Computed values

r²SCAN predicts that MgHgZn2S4 (magnesium mercury zinc sulfide) (No. 160) has a conventional cell volume (hexagonal axes) of 524.1 Å³, a number of formula units Z of 3 and a volume per atom of 21.84 Å³.